First-principles data

* tetragonal ordered MgS₀.₂Se₀.₈ (I4/mmm, No. 139): SevenNet-l3i5 (machine-learned potential) unit cell volume 406.1 Å³, number of atoms in the cell 20
* CsNaCoO3 (P21): r²SCAN+rVV10 unit cell volume 200.2 Å³, number of atoms in the cell 12, volume per atom 16.68 Å³
* tetragonal CuRbO (I4/mmm, No. 139): rev-vdW-DF2 unit cell volume (Z = 8) 523.9 Å³
* NbVMo2B4 (Amm2): r²SCAN unit cell volume 164.2 Å³, number of atoms in the cell 16, volume per atom 10.26 Å³
* α-quartz SiO2 (P3121): MACE-MPA-0+D3(BJ) (machine-learned potential) unit cell volume (9 atoms) 113.8 Å³
* orthorhombic MgCa₂PAs (Cmc2₁, No. 36): LDA unit cell volume (Z = 4) 467.8 Å³
* BaTa2O6 (P4/mmm): r²SCAN unit cell volume 127.2 Å³, number of formula units Z 1
* 2H-TaSe₂ (P6₃/mmc, No. 194): r²SCAN+rVV10 unit cell volume (6 atoms) 133.6 Å³
* WTaC2 (R-3m): PET-OMat-S (machine-learned potential) unit cell volume (hexagonal axes) 130.2 Å³, number of formula units Z 3
* tetragonal ordered Ir₃Sn₀.₅Ge₀.₅ (I4̄2m, No. 121): r²SCAN unit cell volume 240.8 Å³, number of atoms in the cell 16
* orthorhombic Co₅Fe (Cmmm, No. 65): r²SCAN unit cell volume (Z = 2) 133.4 Å³, volume per atom 11.12 Å³
* monoclinic Pb₂Si₃ (C2/m, No. 12): PBEsol unit cell volume (Z = 4) 533.4 Å³
* rhombohedral RuLiF₆ (R3̄, No. 148): r²SCAN unit cell volume (hexagonal axes, Z = 3) 295.4 Å³, volume per atom 12.31 Å³
* tetragonal NiLaGeN (P4/nmm, No. 129): PBEsol unit cell volume 125.3 Å³, number of formula units Z 2
* tetragonal CuK₂P₂O₇ (P4̄2₁m, No. 113): r²SCAN+U unit cell volume 356.9 Å³, number of atoms in the cell 24, volume per atom 14.87 Å³
* RbFeCrF6 (C2): r²SCAN+U unit cell volume 301.9 Å³, number of atoms in the cell 18
* cubic AlGaCuPt (F4̄3m, No. 216): LDA unit cell volume 214.5 Å³, number of formula units Z 4, volume per atom 13.41 Å³
* cubic RhRuHfMg (F4̄3m, No. 216): AM05 unit cell volume (16 atoms) 250.0 Å³
* orthorhombic Cu₆TaTi (Pmm2, No. 25): r²SCAN unit cell volume (8 atoms) 102.9 Å³
* monoclinic Pt₂ZrS₂Se₄ (C2/m, No. 12): HSE06+D3(BJ) unit cell volume 366.9 Å³, number of atoms in the cell 18, volume per atom 20.38 Å³
* SnGeTe2 (P4/mmm): vdW-DF3-opt2 unit cell volume 118.1 Å³, number of formula units Z 1, volume per atom 29.52 Å³
* NiCoO2 (R-3m): HSE06 unit cell volume (hexagonal axes, 12 atoms) 112.1 Å³
* wurtzite LiCl: PBEsol unit cell volume (4 atoms) 80.53 Å³
* monoclinic ordered PbS₀.₅Te₀.₅ (C2, No. 5): SevenNet-0 (machine-learned potential) unit cell volume 753.6 Å³, number of atoms in the cell 24
* IrPtSn4 (P4/mmm): r²SCAN unit cell volume (6 atoms) 132.0 Å³
* trigonal AlPtLaO₆ (P312, No. 149): optB88-vdW unit cell volume (Z = 1) 119.3 Å³, volume per atom 13.25 Å³
* monoclinic HgAg₂GeSeS₃ (Pc, No. 7): r²SCAN+rVV10 unit cell volume 374.2 Å³, number of atoms in the cell 16
* trigonal Mo₂WN₃ (P3̄m1, No. 164): PBEsol unit cell volume 118.3 Å³, number of formula units Z 2
* hexagonal ZnCo₃ (P6̄m2, No. 187): r²SCAN unit cell volume (4 atoms) 45.36 Å³
* cubic AgBa₂NaH₆ (Fm3̄m, No. 225): r²SCAN unit cell volume (40 atoms) 586.4 Å³, volume per atom 14.66 Å³
* trigonal WNbSi₃C₅ (P3m1, No. 156): r²SCAN unit cell volume (10 atoms) 115.7 Å³
* monoclinic BiTlCl₆ (C2/m, No. 12): vdW-DF3-opt2 unit cell volume (Z = 2) 451.8 Å³, volume per atom 28.24 Å³